First-principles data

Ac₂ClF₅ (Immm) was studied in r2SCAN, where its electron occupation of the 2p subshell per fluorine atom equals 5.5 and its centroid of the occupied F 2p PDOS (E_VBM = 0) equals -2.12 eV.